formula & symmetry & theory & result \\
\hline
NbTi6Sb & #38 & r2SCAN & E_hull 43 meV per atom; cohesive energy Ec 4.81 eV atom⁻¹; total DOS at the Fermi energy 0.80 per eV per atom; bare Sommerfeld coefficient 15.04 mJ/(mol K²); density 5.87 g/cm³; E_form (SOC) -0.178 eV atom⁻¹ \\
Al9La3Ge2 & #71 & r2SCAN & E_hull 109 meV per atom; cohesive energy Ec 4.08 eV atom⁻¹; total DOS at the Fermi energy 0.38 per eV per atom; bare Sommerfeld coefficient 12.6 mJ/(mol K²); density 4.52 g/cm³ \\
CuGaAl & F-43m & r2SCAN & E_hull 0.0 meV per atom; cohesive energy Ec 3.61 eV atom⁻¹; total DOS at the Fermi energy 0.25 per eV per atom; bare Sommerfeld coefficient 1.80 mJ/(mol K²); density 5.69 g/cm³ \\
PtNi2Fe5 & #139 & r2SCAN & E_hull 29 meV per atom; cohesive energy Ec 4.92 eV atom⁻¹; total DOS at the Fermi energy 0.59 per eV per atom; bare Sommerfeld coefficient 11.12 mJ/(mol K²); density 10.1 g/cm³; E_form (SOC) -0.131 eV atom⁻¹ \\
Ga2CuRuLa & #129 & r2SCAN & E_hull 33 meV per atom; cohesive energy Ec 4.44 eV atom⁻¹; total DOS at the Fermi energy 0.57 per eV per atom; bare Sommerfeld coefficient 6.75 mJ/(mol K²); density 7.87 g/cm³ \\
Y3FeC3 & Cmcm & r2SCAN & E_hull 53 meV per atom; cohesive energy Ec 6.04 eV atom⁻¹; total DOS at the Fermi energy 0.32 per eV per atom; bare Sommerfeld coefficient 5.32 mJ/(mol K²); density 5.36 g/cm³ \\
Cu2MgBa6 & #71 & r2SCAN & E_hull 52 meV per atom; cohesive energy Ec 2.40 eV atom⁻¹; total DOS at the Fermi energy 0.69 per eV per atom; bare Sommerfeld coefficient 14.76 mJ/(mol K²); density 4.11 g/cm³ \\
CrS2O8Cl & #12 & r²SCAN+U+rVV10 & E_hull 144 meV per atom; total DOS at the Fermi energy 0.36 per eV per atom; bare Sommerfeld coefficient 10.3 mJ/(mol K²); density 2.89 g/cm³ \\
Ba5Au2O2 & C2/m & r²SCAN+rVV10 & E_hull 83 meV per atom; cohesive energy Ec 4.24 eV atom⁻¹; total DOS at the Fermi energy 0.48 per eV per atom; bare Sommerfeld coefficient 10.17 mJ/(mol K²); density 6.65 g/cm³; E_form (SOC) -1.524 eV atom⁻¹ \\
Al6Cu6Sr & #71 & r2SCAN & E_hull 78 meV per atom; cohesive energy Ec 3.86 eV atom⁻¹; total DOS at the Fermi energy 0.28 per eV per atom; bare Sommerfeld coefficient 8.5 mJ/(mol K²); density 5.44 g/cm³ \\
NbTa2TiB4 & #25 & r2SCAN & E_hull 0.0 meV per atom; cohesive energy Ec 7.37 eV atom⁻¹; total DOS at the Fermi energy 0.23 per eV per atom; bare Sommerfeld coefficient 4.40 mJ/(mol K²); density 10.22 g/cm³; E_form (SOC) -0.897 eV atom⁻¹ \\
V5W2Mo & I4/mmm & r2SCAN & E_hull 10 meV per atom; cohesive energy Ec 5.69 eV atom⁻¹; total DOS at the Fermi energy 1.06 per eV per atom; bare Sommerfeld coefficient 20.00 mJ/(mol K²); density 10.55 g/cm³; E_form (SOC) -0.068 eV atom⁻¹ \\